DFT results

Task: estimate the a dielectric-dependent hybrid + spin-orbit coupling result for AgSbO3/K0.5Ag0.5SbO3 on AgSbO3(001) (remark: this method failed a lab check: barrier for electrons).
Answer: barrier height for electrons going from AgSbO3 to K0.5Ag0.5SbO3 0.002 eV

Q: What does r²SCAN+rVV10 give for pyrochlore Nb2Tl2O7?
A: The calculated density is 7.89 g/cc, the energy above the convex hull of competing phases is 50 meV per atom, the cohesive energy (E_coh) is 5.64 eV atom⁻¹ and the density of states at the Fermi energy is 0.04 per eV per atom.

Q: What does r²SCAN+U give for K2FeNpO6 [Fm-3m]?
A: The mean net atomic charge of K from Bader analysis is 0.85 e, the mean net atomic charge of Fe from Bader analysis is 1.96 e, the mean net atomic charge of Np from Bader analysis is 2.91 e and the mean net atomic charge of O from Bader analysis is -1.09 e.

Task: estimate the r²SCAN+rVV10 result for BaRuInP [P4/nmm].
Answer: CIE 1976 lightness 74, CIELAB a* 3, CIELAB yellow-blue coordinate b* 8 and chroma in the CIE L*a*b* colour space 9

Q: What does r²SCAN+U give for Li2FeSiO4 [Pnma]?
A: The elastic stiffness constant C44 is 57.9 GPa, the elastic stiffness constant C55 is 40.6 GPa and the elastic stiffness constant C66 is 45.2 GPa.

Q: What does r²SCAN+rVV10 with HSE06 band edges give for a Mg substitutional on Sm in Bi4Au3Sm3 [I-43d] (remark: 4f levels left out)?
A: The (0/-1) acceptor level above the valence band is 0.01 eV and the (0/-1) acceptor level below the conduction band is 0.76 eV.

Task: estimate the sX-LDA result for HfPtO4 [I41md].
Answer: calculated Eg^dir 2.795 eV

Task: estimate the r2SCAN result for the RhMnCaP2(100) surface [I-4m2] (thickness t = 3.9 Å) (remark: doubtful: it includes the strain energy of another functional's geometry).
Answer: surface energy 1.12 J m⁻²